{"compound": "CsLi₂NbS₄", "space_group": "Ama2, #40", "method": "DFT (r2SCAN)", "cell volume V (32 atoms) [Å³]": 922.6}
{"compound": "FeGa₃N₄", "space_group": "Pmm2, #25", "method": "DFT (r2SCAN)", "cell volume V (8 atoms) [Å³]": 91.52}